First-principles data

* monoclinic ordered AgGaTe0.5S1.5 (space group C2, no. 5), substitutional Tm on the Ag site, optimal growth conditions for forming the defect: r²SCAN with HSE06 band edges (remark: further charges may be stable) defect formation energy of the +2 charge state for EF at the valence band edge -0.25 eV, defect formation energy of the +1 charge state for EF at the valence band edge 1.41 eV, defect formation energy of the 0 charge state for EF at the valence band edge 2.65 eV
* Ba(ClO3)2·H2O (space group C2/c), O vacancy, site 4e at 0 0.8 0.25, in equilibrium with the phases into which the crystal would decompose: r²SCAN with HSE06 band edges (remark: further charges may be stable) defect formation energy of the 0 charge state for EF at the valence band edge 3.19 eV
* La2SrO4 (space group Fd-3m, no. 227), Cr_La defect, growth conditions giving the lowest defect formation energy: r²SCAN with HSE06 band edges defect formation energy of the -3 charge state for EF at the valence band edge 15.68 eV
* wurtzite InAs, Nd on In's site, in the growth that favours it most: r²SCAN+rVV10 with HSE06 band edges defect formation energy of the 0 charge state for EF at the valence band edge 1.81 eV
* AgBaAs (space group P6_3/mmc, no. 194), Ge_As defect, growth conditions giving the lowest defect formation energy: r²SCAN+rVV10 with HSE06 band edges defect formation energy of the 0 charge state for EF at the valence band edge 0.41 eV, defect formation energy of the -1 charge state for EF at the valence band edge 0.41 eV
* GaIn3N4 (space group Cm, no. 8), V_N defect, 2a site (0.43, 0, 0.1), in equilibrium with the host's decomposition products: r²SCAN with HSE06 band edges (remark: further charges may be stable) defect formation energy of the +1 charge state for EF at the valence band edge -0.49 eV, defect formation energy of the 0 charge state for EF at the valence band edge 0.51 eV
* Al2C3N6 (space group R-3c, no. 167), Mg_Al defect, μi fixed by the host's decomposition phases: r²SCAN with HSE06 band edges (remark: further charges may be stable) defect formation energy of the 0 charge state for EF at the valence band edge 1.56 eV, defect formation energy of the -1 charge state for EF at the valence band edge 2.55 eV
* KTP-type KSnO5P, V_O defect, Wyckoff 4a (0.24, 0.54, 0.68), at the chemical potential limit that most favors the defect: r²SCAN with HSE06 band edges defect formation energy of the +2 charge state for EF at the valence band edge -3.67 eV, defect formation energy of the +1 charge state for EF at the valence band edge -1.19 eV, defect formation energy of the 0 charge state for EF at the valence band edge 0.93 eV, defect formation energy of the -1 charge state for EF at the valence band edge 5.52 eV, defect formation energy of the -2 charge state for EF at the valence band edge 10.28 eV